Computed values

Ba3Pb2(BO3)3Cl [C2221, #20]
functional: r2SCAN shifted to the HSE06 gap
onset of direct absorption at 1 per μm: 4.72 eV
calculated onset above band gap: 0.27 eV
onset of direct absorption at 10 per μm: 5.01 eV
direct absorption at 589 nm: 0.00 per μm
efficiency of an ideal solar cell 0.5 μm thick by direct absorption: 0.0 %

GaOF [P21/c, #14]
functional: r2SCAN shifted to the HSE06 gap
onset of direct absorption at 1 per μm: 5.12 eV
calculated onset above band gap: 0.17 eV
onset of direct absorption at 10 per μm: 6.26 eV
direct absorption at 589 nm: 0.00 per μm
efficiency of an ideal solar cell 0.5 μm thick by direct absorption: 0.0 %

CsRbUO4 [I4mm, #107]
functional: r2SCAN shifted to the HSE06 gap
onset of direct absorption at 1 per μm: 4.61 eV
calculated onset above band gap: 0.89 eV
onset of direct absorption at 10 per μm: 4.65 eV
direct absorption at 589 nm: 0.00 per μm
efficiency of an ideal solar cell 0.5 μm thick by direct absorption: 0.0 %

CaGe(BO3)2 [C2/c, #15]
functional: r2SCAN shifted to the HSE06 gap
onset of direct absorption at 1 per μm: 6.88 eV
calculated onset above band gap: 0.39 eV
onset of direct absorption at 10 per μm: 7.18 eV
direct absorption at 589 nm: 0.00 per μm
efficiency of an ideal solar cell 0.5 μm thick by direct absorption: 0.0 %

K4ZnCl6 [R-3c, #167]
functional: r2SCAN+rVV10 shifted to the HSE06 gap
onset of direct absorption at 1 per μm: 5.98 eV
calculated onset above band gap: 0.22 eV
onset of direct absorption at 10 per μm: 6.41 eV
direct absorption at 589 nm: 0.00 per μm
efficiency of an ideal solar cell 0.5 μm thick by direct absorption: 0.0 %

Cs4BaF6 [R-3c, #167]
functional: r2SCAN shifted to the HSE06 gap
onset of direct absorption at 1 per μm: 7.75 eV
calculated onset above band gap: 0.29 eV
onset of direct absorption at 10 per μm: 8.65 eV
direct absorption at 589 nm: 0.00 per μm
efficiency of an ideal solar cell 0.5 μm thick by direct absorption: 0.0 %

Ag2MnSnBr6 [R-3, #148]
functional: r2SCAN+U+rVV10 shifted to the HSE06 gap
onset of direct absorption at 1 per μm: 3.53 eV
calculated onset above band gap: 0.09 eV
onset of direct absorption at 10 per μm: 3.67 eV
direct absorption at 589 nm: 0.00 per μm
efficiency of an ideal solar cell 0.5 μm thick by direct absorption: 1.2 %

NdPmO2S [P3m1, #156]
functional: r2SCAN shifted to the HSE06 gap
remark: 4f levels left out
onset of direct absorption at 1 per μm: 4.75 eV
calculated onset above band gap: 0.81 eV
onset of direct absorption at 10 per μm: 5.14 eV
direct absorption at 589 nm: 0.00 per μm
efficiency of an ideal solar cell 0.5 μm thick by direct absorption: 0.0 %

KNa3(SeO3)2 [P-3]
functional: r2SCAN shifted to the HSE06 gap
onset of direct absorption at 1 per μm: 5.82 eV
calculated onset above band gap: 0.28 eV
onset of direct absorption at 10 per μm: 6.00 eV
direct absorption at 589 nm: 0.00 per μm
efficiency of an ideal solar cell 0.5 μm thick by direct absorption: 0.0 %

Ba2OF2 [Ibam, #72]
functional: r2SCAN shifted to the HSE06 gap
onset of direct absorption at 1 per μm: 4.63 eV
calculated onset above band gap: 0.33 eV
onset of direct absorption at 10 per μm: 5.75 eV
direct absorption at 589 nm: 0.00 per μm
efficiency of an ideal solar cell 0.5 μm thick by direct absorption: 0.0 %

C6H8FNO2 [P41, #76]
functional: r2SCAN+rVV10 shifted to the HSE06 gap
onset of direct absorption at 1 per μm: 7.17 eV
calculated onset above band gap: 0.03 eV
onset of direct absorption at 10 per μm: 7.67 eV
direct absorption at 589 nm: 0.00 per μm
efficiency of an ideal solar cell 0.5 μm thick by direct absorption: 0.0 %

CsIF6 [R-3, #148]
functional: r2SCAN shifted to the HSE06 gap + spin-orbit coupling
onset of direct absorption at 1 per μm: 4.86 eV
calculated onset above band gap: 0.00 eV
onset of direct absorption at 10 per μm: 4.86 eV
direct absorption at 589 nm: 0.00 per μm
efficiency of an ideal solar cell 0.5 μm thick by direct absorption: 0.0 %

Rb2P2S6 [Immm, #71]
functional: r2SCAN+rVV10 shifted to the HSE06 gap
onset of direct absorption at 1 per μm: 3.00 eV
calculated onset above band gap: 0.26 eV
onset of direct absorption at 10 per μm: 3.59 eV
direct absorption at 589 nm: 0.00 per μm
efficiency of an ideal solar cell 0.5 μm thick by direct absorption: 4.8 %

RbKReH9 [Pnma, #62]
functional: r2SCAN shifted to the HSE06 gap
onset of direct absorption at 1 per μm: 6.33 eV
calculated onset above band gap: 0.04 eV
onset of direct absorption at 10 per μm: 6.62 eV
direct absorption at 589 nm: 0.00 per μm
efficiency of an ideal solar cell 0.5 μm thick by direct absorption: 0.0 %

Na2SrThCl8 [P2/m, #10]
functional: r2SCAN+rVV10 shifted to the HSE06 gap
onset of direct absorption at 1 per μm: 5.61 eV
calculated onset above band gap: 0.39 eV
onset of direct absorption at 10 per μm: 6.48 eV
direct absorption at 589 nm: 0.00 per μm
efficiency of an ideal solar cell 0.5 μm thick by direct absorption: 0.0 %

Tl2UBr6 [P-1]
functional: r2SCAN+rVV10 shifted to the HSE06 gap
onset of direct absorption at 1 per μm: 3.05 eV
calculated onset above band gap: 0.10 eV
onset of direct absorption at 10 per μm: 5.07 eV
direct absorption at 589 nm: 0.00 per μm
efficiency of an ideal solar cell 0.5 μm thick by direct absorption: 0.9 %

mullite-type Bi2Ga2Al2O9
functional: r2SCAN shifted to the HSE06 gap
onset of direct absorption at 1 per μm: 4.91 eV
calculated onset above band gap: 0.58 eV
onset of direct absorption at 10 per μm: 5.44 eV
direct absorption at 589 nm: 0.00 per μm
efficiency of an ideal solar cell 0.5 μm thick by direct absorption: 0.0 %

K2Na2P2S6 [C2/m, #12]
functional: r2SCAN+rVV10 shifted to the HSE06 gap
onset of direct absorption at 1 per μm: 4.66 eV
calculated onset above band gap: 0.54 eV
onset of direct absorption at 10 per μm: 4.94 eV
direct absorption at 589 nm: 0.00 per μm
efficiency of an ideal solar cell 0.5 μm thick by direct absorption: 0.0 %

ZrPO4 [Cm, #8]
functional: r2SCAN shifted to the HSE06 gap
onset of direct absorption at 1 per μm: 4.83 eV
calculated onset above band gap: 0.09 eV
onset of direct absorption at 10 per μm: 5.22 eV
direct absorption at 589 nm: 0.00 per μm
efficiency of an ideal solar cell 0.5 μm thick by direct absorption: 0.0 %

hexagonal Tb2O3
functional: r2SCAN shifted to the HSE06 gap
remark: 4f levels left out
onset of direct absorption at 1 per μm: 5.98 eV
calculated onset above band gap: 0.32 eV
onset of direct absorption at 10 per μm: 6.19 eV
direct absorption at 589 nm: 0.00 per μm
efficiency of an ideal solar cell 0.5 μm thick by direct absorption: 0.0 %

LiScVO4 [Imma, #74]
functional: r2SCAN+U shifted to the HSE06 gap
onset of direct absorption at 1 per μm: 3.18 eV
calculated onset above band gap: 0.56 eV
onset of direct absorption at 10 per μm: 4.71 eV
direct absorption at 589 nm: 0.00 per μm
efficiency of an ideal solar cell 0.5 μm thick by direct absorption: 1.4 %

MnWO3Cl2 [Cmcm]
functional: r2SCAN+U shifted to the HSE06 gap
onset of direct absorption at 1 per μm: 3.41 eV
calculated onset above band gap: 0.06 eV
onset of direct absorption at 10 per μm: 4.09 eV
direct absorption at 589 nm: 0.00 per μm
efficiency of an ideal solar cell 0.5 μm thick by direct absorption: 1.5 %

C20H26CoF8N4O10 [P-1, #2]
functional: r2SCAN+rVV10 shifted to the HSE06 gap
onset of direct absorption at 1 per μm: 5.85 eV
calculated onset above band gap: 1.06 eV
onset of direct absorption at 10 per μm: 8.08 eV
direct absorption at 589 nm: 0.00 per μm
efficiency of an ideal solar cell 0.5 μm thick by direct absorption: 0.0 %

GdMnTeO6 [C2/c]
functional: r2SCAN+U shifted to the HSE06 gap
onset of direct absorption at 1 per μm: 3.02 eV
calculated onset above band gap: 0.17 eV
onset of direct absorption at 10 per μm: 4.72 eV
direct absorption at 589 nm: 0.00 per μm
efficiency of an ideal solar cell 0.5 μm thick by direct absorption: 3.5 %

Gd3UO7 [P-1, #2]
functional: r2SCAN+U shifted to the HSE06 gap
onset of direct absorption at 1 per μm: 3.54 eV
calculated onset above band gap: 0.06 eV
onset of direct absorption at 10 per μm: 5.43 eV
direct absorption at 589 nm: 0.00 per μm
efficiency of an ideal solar cell 0.5 μm thick by direct absorption: 0.4 %

LaHBrCl [R3m]
functional: r2SCAN+rVV10 shifted to the HSE06 gap
onset of direct absorption at 1 per μm: 5.25 eV
calculated onset above band gap: 0.02 eV
onset of direct absorption at 10 per μm: 5.40 eV
direct absorption at 589 nm: 0.00 per μm
efficiency of an ideal solar cell 0.5 μm thick by direct absorption: 0.0 %

RbGeSbBr6 [P312, #149]
functional: r2SCAN+rVV10 shifted to the HSE06 gap
onset of direct absorption at 1 per μm: 3.57 eV
calculated onset above band gap: 0.18 eV
onset of direct absorption at 10 per μm: 3.68 eV
direct absorption at 589 nm: 0.00 per μm
efficiency of an ideal solar cell 0.5 μm thick by direct absorption: 1.0 %

Cs3AuS2 [R-3c, #167]
functional: r2SCAN+rVV10 shifted to the HSE06 gap
onset of direct absorption at 1 per μm: 3.62 eV
calculated onset above band gap: 0.41 eV
onset of direct absorption at 10 per μm: 3.90 eV
direct absorption at 589 nm: 0.00 per μm
efficiency of an ideal solar cell 0.5 μm thick by direct absorption: 0.9 %

NaLiPb2Br6 [R3, #146]
functional: r2SCAN shifted to the HSE06 gap + spin-orbit coupling
onset of direct absorption at 1 per μm: 3.11 eV
calculated onset above band gap: 0.05 eV
onset of direct absorption at 10 per μm: 3.44 eV
direct absorption at 589 nm: 0.00 per μm
efficiency of an ideal solar cell 0.5 μm thick by direct absorption: 3.2 %

C7H7N5 [P21/c, #14]
functional: r2SCAN+rVV10 shifted to the HSE06 gap
onset of direct absorption at 1 per μm: 3.54 eV
calculated onset above band gap: 0.05 eV
onset of direct absorption at 10 per μm: 3.70 eV
direct absorption at 589 nm: 0.00 per μm
efficiency of an ideal solar cell 0.5 μm thick by direct absorption: 1.1 %

C8H9NS [P21/c, #14]
functional: r2SCAN+rVV10 shifted to the HSE06 gap
onset of direct absorption at 1 per μm: 4.11 eV
calculated onset above band gap: 0.05 eV
onset of direct absorption at 10 per μm: 4.30 eV
direct absorption at 589 nm: 0.00 per μm
efficiency of an ideal solar cell 0.5 μm thick by direct absorption: 0.0 %

Na3Li3CrBr8 [C2/m]
functional: r2SCAN+U+rVV10 shifted to the HSE06 gap
onset of direct absorption at 1 per μm: 2.81 eV
calculated onset above band gap: 0.14 eV
onset of direct absorption at 10 per μm: 5.95 eV
direct absorption at 589 nm: 0.00 per μm
efficiency of an ideal solar cell 0.5 μm thick by direct absorption: 3.8 %